Compound	Symmetry	System	Method	Elastic Debye temperature [K]
Sr2CaNSb	P4/mmm, #123	-	PET-OMAD-S (machine-learned potential)	339.9
BaS3 (barium trisulfide)	P-421m, #113	-	GGA-PBEsol	289.5
TaNbN2	Imm2, #44	-	GGA-PBE	685.0
Na4Br3F	Pm-3m, #221	-	GGA-PBE	235.6
FeB-type titanium monosilicide	-	-	GGA-PBEsol	664.0
KYSe2	R-3m, #166	-	GGA-PBEsol	264.4
HfTiN2	P4/nmm, #129	2/2 SL	GGA-PBEsol	625.2
Ga2Te2S	Cc, #9	-	r2SCAN+rVV10	192.9